Simulation summary

With r2SCAN shifted to the HSE06 gap, we obtain for Ag2CdSiO4 in I-4, #82 a refractive index at 589 nm (E ⊥ c) of 2.10 and an index of refraction for c-polarized light (589 nm) of 2.08.
With r²SCAN, we obtain for Sn(SeO3)2 in Pa-3, #205 a Sn 5s PDOS per atom integrated over occupied states of 0.6, a band center ε_5s − E_VBM of occupied Sn states of -7.21 eV, a Sn 5p PDOS per atom integrated over occupied states of 1.0, a band center ε_5p − E_VBM of occupied Sn states of -4.66 eV, a Se 4p PDOS per atom integrated over occupied states of 2.1 and a band center ε_4p − E_VBM of occupied Se states of -4.44 eV.
Calculations on Hf3IrHg2Al3 in P-62m, #189 (at 12 GPa) with LAK yield a near-Fermi-level density of states (DOS, window half-width ≈ 0.2 eV) of 0.276 states/eV per atom.
Calculations on a cubic ZnTe(100)/cubic GaSb(100) heterostructure, fit 2 with r2SCAN+rVV10 with HSE06 band edges (remark: this method missed its lab check) yield a conduction-band offset (ZnTe minus GaSb) of 0.91 eV. In experiments on the interface of GaSb with ZnTe, the conduction band offset is 1.25 eV (ZnTe's edge is the higher, (110) face, crystalline ZnTe on GaSb(110), photoemission).
Calculations on Ge4S5O3 in P1 with PBEsol yield a transverse wave speed cT in a polycrystalline solid of 2.234 km s⁻¹ and a θD from elastic constants of 267.7 K.
With r2SCAN+rVV10, we obtain for C6H5NS4 in P21/c, #14 a hull distance of 276 meV atom⁻¹, a cohesion energy of 4.57 eV per atom and a mass density of 1.72 g/cm³.
Calculations on Cu3MgCr4O12 in Im-3, #204 with r2SCAN+U yield an electric field gradient (EFG) Vzz at oxygen nuclei of -7.65 ×10²¹ V/m², an electric field gradient asymmetry η at the oxygen nucleus of 0.76, a modulus of the oxygen nuclear quadrupole coupling e²Qq/h of 4.74 MHz and a highest O NQR frequency of 1.30 MHz.
Calculations on wadsleyite (Mg2SiO4) with r2SCAN+rVV10 yield a mass density of 3.50 g/cm³, an energy relative to the most stable decomposition products of 31 meV atom⁻¹ and a cohesion energy of 5.93 eV per atom. Experimentally, it has a density of 3.47 g/cm³ (wadsleyite).
Calculations on Zr2GaP in Cmcm, #63 with r²SCAN yield a compression modulus of 129 GPa.
Calculations on a Cd_In center in Mg2Ni3In3 in P63/mcm, #193 (1 in 12) with mBEEF yield a near-Fermi-level density of states (DOS, window half-width ≈ 0.4 eV) of 0.396 states/eV per atom.
Calculations on ScIn2VO6 in R3, #146 (at 600 K) with r2SCAN+U yield a size of cubic forces relative to harmonic forces in per cent for classical thermal motion of 23, a four-phonon percentage of the total scattering rate of heat-carrying phonons of 7 and a 100 × κC/(κP + κC) of 22.
Calculations on Hg2CdZnS4 in I-42m, #121 with r²SCAN yield an effective mass of conduction electrons within the a–b plane of 0.10 m_e and a me* along c of 0.12 m_e.
Calculations on RbLuBeF6 in P21/m, #11 (at 600 K) with r²SCAN yield a frequency ω at which the normalized cumulative κL of 100 nm grains reaches 50% of 47 1/cm and a frequency ω at which the normalized cumulative κL of 100 nm grains reaches 90% of 272 1/cm.
Calculations on hexagonal Ta5N6(0001)/trigonal SrMg2As2(0001) with r2SCAN+rVV10 (remark: this method failed a lab check: work of separation) yield a work of separation of 2.09 J/m².
With PBEsol, we obtain for CsK3Zn2Se4 in Cm, #8 a formation energy from the elements of -1.0 eV per atom.
With r²SCAN, we obtain for Fe2Ni2Ga in R-3m, #166 a lowest ω_opt(Γ) (< 0 if imaginary) of 176.1 1/cm.
With r2SCAN+rVV10, we obtain for the Au(111)/Sc-ended aluminium diboride-type ScB2(0001) interface a work of separation of 3.62 J/m², an equilibrium wetting angle θeq of 0 ° and an equilibrium interface separation deq of 2.39 angstrom.
With r2SCAN shifted to the HSE06 gap, we obtain for BaIrF6 in R-3, #148 a calculated excess of the optical onset over the energy gap of 0.14 eV, a threshold energy for direct absorption of 10 per micrometer of 2.22 eV, a direct contribution to the absorption coefficient at 589 nm of 0.00 per μm and a maximum theoretical PV efficiency for a 0.5-micrometer-thick absorber (direct absorption only) of 3.9 %.
With r²SCAN, we obtain for SrCa3IrO6 in C2, #5 an Ir 5d PDOS per atom integrated over occupied states of 6.7, a band center ε_5d − E_VBM of occupied Ir states of -3.67 eV, an O 2p PDOS per atom integrated over occupied states of 5.2 and a band center ε_2p − E_VBM of occupied O states of -3.45 eV.
With HSE06, we obtain for Rb2FeIF6 in I4/mmm a highest Fe on-site moment magnitude within atom-centered spheres of 4.05 Bohr magnetons and a highest F on-site moment magnitude within atom-centered spheres of 0.11 Bohr magnetons.
Calculations on YB2 on ZnO(10-10) with r²SCAN yield an interface energy of -1.21 J/m².
With rev-vdW-DF2, we obtain for BiGaAs2 in R3m, #160 (on the lattice of BiSbAs2) a calculated band gap Eg of 0.0 eV.
With r²SCAN, we obtain for Nb3Ru in Pm-3n a shear modulus of 78.9 GPa, a Young modulus of 211 GPa, a Poisson ratio (ν) of 0.34, a mass density of 9.28 g/cm³, a B of 219 GPa and a universal elastic anisotropy index of 0.96.
Calculations on LaYIr2Al in Imm2, #44 with r²SCAN yield a shear modulus of 36.6 GPa, a Young modulus of 99.3 GPa, a Poisson ratio (ν) of 0.36, a mass density of 9.98 g/cm³, a B of 115 GPa and a universal elastic anisotropy index of 0.90.
Calculations on SrCo4In6 in Fmm2 with r²SCAN yield a mean atomic volume of 21 Å^3/atom.
Calculations on SrLuCuS3 in Cmcm, #63 with r²SCAN yield a calculated band gap Eg of 1.6 eV.
Calculations on Y3Zn4Al2 in C2/m, #12 with r²SCAN yield an elastic stiffness constant C44 of 63.7 GPa, an elastic stiffness constant C55 of 39.8 GPa, an elastic stiffness constant C66 of 60.5 GPa, an elastic stiffness constant C15 of -15.7 GPa, an elastic stiffness constant C25 of 5.8 GPa and an elastic stiffness constant C35 of -18.0 GPa.
With r²SCAN, we obtain for LaNiN3 in C2/m, #12 a La 5d PDOS per atom integrated over occupied states of 1.5, a band center ε_5d − E_VBM of occupied La states of -2.97 eV, a La 4f PDOS per atom integrated over occupied states of 0.2, a band center ε_4f − E_VBM of occupied La states of -2.35 eV, a Ni 3d PDOS per atom integrated over occupied states of 8.5 and a band center ε_3d − E_VBM of occupied Ni states of -2.25 eV.
With r²SCAN, we obtain for MgH2P2O7 in C2/c, #15 a mean atomic volume of 10 Å^3/atom.
With HSE06+D3, we obtain for rock-salt SrS in Fm-3m, #225 (remark: of the electrons alone, at long wavelengths) a refractive index (RI) of 2.07 and a birefringence δ of 0.000. In experiments on it, the refractive index is 2.107 (at 589 nm, 298 K).
With r²SCAN, we obtain for Rb2Pt(H2O2)(CN)4 in C2/c, #15 an elastic stiffness constant C11 of 33.1 GPa, an elastic stiffness constant C12 of 19.5 GPa, an elastic stiffness constant C13 of 8.5 GPa, an elastic stiffness constant C22 of 44.1 GPa, an elastic stiffness constant C23 of 13.7 GPa and an elastic stiffness constant C33 of 13.4 GPa.
With r²SCAN, we obtain for Zr3CSb in Cmcm, #63 a ρλ figure of merit along the worst transport axis of 38.7 ×10⁻¹⁶ Ω m².